| crystal | space group | case | theory | remark | result |
|---|---|---|---|---|---|
| YRuGe | Pnma, #62 | - | r2SCAN meta-GGA | - | permittivity at 633 nm (ε1) 3.2; permittivity at 633 nm (ε2) 16 |
| monoclinic Ni4B3 | - | - | r2SCAN meta-GGA | - | elastic constant (C11) 478 GPa; elastic constant (C12) 185 GPa; elastic constant (C13) 188 GPa; elastic constant (C22) 385 GPa; elastic constant (C23) 118 GPa; elastic constant (C33) 335 GPa |
| VWMo | Cm, #8 | - | r2SCAN meta-GGA | - | states at Fermi level with spin-orbit coupling 0.50 per eV per atom |
| ZnGaSnBi3 | Imm2, #44 | - | HSE06 hybrid DFT | - | volume 34.0 Å³ per atom |
| CaRh2IrGa4 | R-3m | - | r2SCAN meta-GGA | - | electrons per atom (filled shells, Rh 4d) 8.4; band centre from the Fermi level (filled shells, Rh 4d) -2.72 eV; electrons per atom (filled shells, Ir 5d) 8.1; band centre from the Fermi level (filled shells, Ir 5d) -3.35 eV; electrons per atom (filled shells, Ga 4s) 1.1; band centre from the Fermi level (filled shells, Ga 4s) -7.09 eV |
| BaAg3AuCd | P-6m2, #187 | - | r2SCAN meta-GGA | - | density 9.19 g/cm³; energy above competing phases 42 meV/atom; cohesive energy 2.80 eV/atom; states at Fermi level 0.39 per eV per atom |
| Y2RuIn3 | P6_3/mmc, #194 | - | r2SCAN meta-GGA | - | interband ε2 (0.5 eV) 29; interband ε2 (0.75 eV) 36; interband ε2 (1 eV) 42; interband ε2 (1.25 eV) 26; interband ε2 (1.5 eV) 27; interband ε2 (2 eV) 19 |
| ScBi2 | I4/mmm, #139 | - | r2SCAN+rVV10 | - | field gradient Vzz (Sc) 2.86 ×10²¹ V/m²; field gradient's asymmetry (Sc) 0.00; quadrupole coupling size (Sc) 15.2 MHz; highest NQR line (Sc) 3.25 MHz; field gradient Vzz (Bi) 47.3 ×10²¹ V/m²; field gradient's asymmetry (Bi) 0.00 |
| AgAlSeS | Cc | holes | r2SCAN+SOC | - | Seebeck coefficient at 900 K (doping 1e+18 per cm³) 798 μV/K; Seebeck coefficient at 900 K (doping 1e+19 per cm³) 600 μV/K; Seebeck coefficient at 900 K (doping 1e+20 per cm³) 401 μV/K; Seebeck coefficient at 900 K (doping 1e+21 per cm³) 204 μV/K |
| La2YbNbO6 | P2_1/c, #14 | - | r2SCAN meta-GGA | - | energy above hull 68 meV/atom; cohesive energy 6.71 eV/atom; density 7.50 g/cm³; formation energy with spin-orbit coupling -3.377 eV/atom |
| Mn2NiAuN | P4/mmm, #123 | - | r2SCAN meta-GGA | - | formation energy -0.43 eV per atom |
| Pt2NiAgCo8 | P2/m | -1% uniaxial strain along [010] | BEEF-vdW | - | density of states within about 0.4 eV of the Fermi level 1.055 states/eV per atom; spin polarisation near the Fermi level -69.34 %; largest spin moment on one atom 1.751 μB |
| Au2O3 | Fdd2, #43 | v(O) defect, site 8a at 0 0 0.06 | DD-RSH-CAM | - | transition level above valence band (0/-1) 2.08 eV; transition level below conduction band (0/-1) 1.00 eV |
| trirutile Ta2VO6 | - | +3% biaxial strain in the (001) plane, other dimensions held | EV93 | not the ground state | largest spin moment on one atom 2.482 μB; median energy of the optical transitions 4.362 eV |
| CsKB2Br8 | P-3, #147 | - | r2SCAN+rVV10 shifted to the HSE06 gap | - | onset of direct absorption at 1 per μm 6.21 eV; theoretical onset above band gap 0.15 eV; onset of direct absorption at 10 per μm 6.34 eV; direct absorption at 589 nm 0.00 per μm; efficiency of an ideal solar cell 0.5 μm thick by direct absorption 0.0 % |
| Ra4NiRe2O12 | R-3m | - | r2SCAN+U | - | Curie Weiss temperature 0.68 K |